Simulation summary

Q: What does r2SCAN give for YAgSn [P-62m] (remark: metallic, and in good metals electrons carry most of the heat)?
A: The Pugh ratio (K/G) is 1.80, the longitudinal sound velocity is 4.29 km/s, the transverse acoustic velocity is 2.42 km/s, the Debye sound velocity vD is 2.70 km/s, the Debye temperature is 280 K and the minimal lattice thermal conductivity (k_min) is 0.62 W/mK.

Task: estimate the r2SCAN result for Sc4MgPd2Ag [R-3m] (remark: metallic, and in good metals electrons carry most of the heat).
Answer: Pugh ratio (K/G) 3.44, longitudinal sound velocity 4.74 km/s, transverse acoustic velocity 2.17 km/s, Debye sound velocity vD 2.45 km/s, Debye temperature 271 K and minimal lattice thermal conductivity (k_min) 0.70 W/mK

Task: estimate the r2SCAN+U result for FeNbF6 [P-1].
Answer: Pugh ratio (K/G) 0.92, longitudinal sound velocity 3.15 km/s, transverse acoustic velocity 2.10 km/s, Debye sound velocity vD 2.29 km/s, Debye temperature 282 K and minimal lattice thermal conductivity (k_min) 0.69 W/mK

Q: What does r2SCAN give for Ac2(CN2)S2 [C2/m]?
A: The Pugh ratio (K/G) is 2.55, the longitudinal sound velocity is 4.24 km/s, the transverse acoustic velocity is 2.15 km/s, the Debye sound velocity vD is 2.41 km/s, the Debye temperature is 255 K and the minimal lattice thermal conductivity (k_min) is 0.60 W/mK.

Q: What does r2SCAN+rVV10 give for Cu3SiTe4 [I-42m] (remark: metallic, and in good metals electrons carry most of the heat)?
A: The Pugh ratio (K/G) is 2.90, the longitudinal sound velocity is 3.94 km/s, the transverse acoustic velocity is 1.92 km/s, the Debye sound velocity vD is 2.15 km/s, the Debye temperature is 218 K and the minimal lattice thermal conductivity (k_min) is 0.50 W/mK.

Task: estimate the r2SCAN result for Y3ScAl4 [P4/mmm] (remark: metallic, and in good metals electrons carry most of the heat).
Answer: Pugh ratio (K/G) 1.67, longitudinal sound velocity 5.64 km/s, transverse acoustic velocity 3.26 km/s, Debye sound velocity vD 3.62 km/s, Debye temperature 382 K and minimal lattice thermal conductivity (k_min) 0.85 W/mK

Q: What does r2SCAN give for ordered ScPd2Ga0.5Al0.5 [P4/mmm] (remark: metallic, and in good metals electrons carry most of the heat)?
A: The Pugh ratio (K/G) is 3.49, the longitudinal sound velocity is 4.96 km/s, the transverse acoustic velocity is 2.26 km/s, the Debye sound velocity vD is 2.54 km/s, the Debye temperature is 301 K and the minimal lattice thermal conductivity (k_min) is 0.83 W/mK.

Q: What does r2SCAN give for Ti6NiAl2 [P-62m] (remark: metallic, and in good metals electrons carry most of the heat)?
A: The Pugh ratio (K/G) is 1.77, the longitudinal sound velocity is 7.07 km/s, the transverse acoustic velocity is 4.01 km/s, the Debye sound velocity vD is 4.46 km/s, the Debye temperature is 526 K and the minimal lattice thermal conductivity (k_min) is 1.3 W/mK.

Q: What does r2SCAN give for Y4ZnC2Bi [P-6m2] (remark: metallic, and in good metals electrons carry most of the heat)?
A: The Pugh ratio (K/G) is 1.78, the longitudinal sound velocity is 4.67 km/s, the transverse acoustic velocity is 2.65 km/s, the Debye sound velocity vD is 2.94 km/s, the Debye temperature is 313 K and the minimal lattice thermal conductivity (k_min) is 0.71 W/mK.

Task: estimate the r2SCAN result for Zr3Pt4Si4 [Immm] (remark: metallic, and in good metals electrons carry most of the heat).
Answer: Pugh ratio (K/G) 2.03, longitudinal sound velocity 5.51 km/s, transverse acoustic velocity 3.00 km/s, Debye sound velocity vD 3.35 km/s, Debye temperature 394 K and minimal lattice thermal conductivity (k_min) 1.0 W/mK

Task: estimate the r2SCAN+rVV10 result for BaCa2LaTe4 [P2/m] (remark: metallic, and in good metals electrons carry most of the heat).
Answer: Pugh ratio (K/G) 1.75, longitudinal sound velocity 3.82 km/s, transverse acoustic velocity 2.17 km/s, Debye sound velocity vD 2.42 km/s, Debye temperature 221 K and minimal lattice thermal conductivity (k_min) 0.43 W/mK

Task: estimate the r2SCAN+U result for CoGaAlO4 [P41].
Answer: Pugh ratio (K/G) 2.10, longitudinal sound velocity 8.12 km/s, transverse acoustic velocity 4.38 km/s, Debye sound velocity vD 4.89 km/s, Debye temperature 680 K and minimal lattice thermal conductivity (k_min) 2.1 W/mK